Calculated properties

LiFeCrO4 in Pnma; r2SCAN+U; net magnetisation 0.00 μB per formula unit
AmOBr in P4/nmm; rev-vdW-DF2; net magnetisation 6.0 μB per formula unit
LiGa3O5 in Cm; r²SCAN; net magnetisation 0.00 μB per formula unit
IrCoGe2 in Fm-3m; PBEsol (remark: another spin order may be lower); net magnetisation 1.47 μB per formula unit
Sr2MnPt3Sb4 in P-4m2; r²SCAN; net magnetisation 4.14 μB per formula unit
Cs2InAlSe4 in C2/c; r²SCAN; net magnetisation 0.00 μB per formula unit
Ti4WCu3 in P4/mmm; r²SCAN (remark: another spin order may be lower); net magnetisation 2.41 μB per formula unit
CoSb2O3Br2 in P-1; r2SCAN+U+rVV10; net magnetisation 0.00 μB per formula unit
KTlBr4 in Pnna; HSE06+D3; net magnetisation 0.00 μB per formula unit
ZrTi4Co in P4/mmm; PBEsol+SOC; net magnetisation 0.00 μB per formula unit
Mn2FeAs3 in Pm; PBE (remark: another spin order may be lower); net magnetisation 3.82 μB per formula unit
Ni2TlF6 in P4_2/mnm; PBE+U; net magnetisation 0.00 μB per formula unit
ZnAl2Te4 in I-42m; r²SCAN; net magnetisation 0.00 μB per formula unit
Mn3Pt2Fe3 in R-3m; r²SCAN (remark: not the ground state); net magnetisation 20.71 μB per formula unit
FeIr3 in P4/mmm; PBEsol; net magnetisation 0.00 μB per formula unit
Fe3Ir4Al in P4/mmm; r²SCAN; net magnetisation 4.9 μB per formula unit
FeSb2O6 in P-31c; r²SCAN (remark: another spin order may be lower); net magnetisation 4.23 μB per formula unit
Gd2MnIn2Ga6 in P4/mmm; PBE+U (remark: another spin order may be lower); net magnetisation 11.9 μB per formula unit
CuFe2Se4 in C2/m; LDA (remark: doubtful: the result may owe much to the strain of another method's geometry; another spin order may be lower); net magnetisation 3.10 μB per formula unit
MgTiO2 in P63/mmc; r2SCAN+U; net magnetisation 0.00 μB per formula unit
Be4As2Te in P42/nmc; r²SCAN; net magnetisation 0.00 μB per formula unit
K2V2HCl5 in Amm2; r2SCAN+U+rVV10; net magnetisation 0.00 μB per formula unit
V6Co6B in Fd-3m; PBE; net magnetisation 0.00 μB per formula unit
LiAgI2 in I-42d; r2SCAN+rVV10; net magnetisation 0.00 μB per formula unit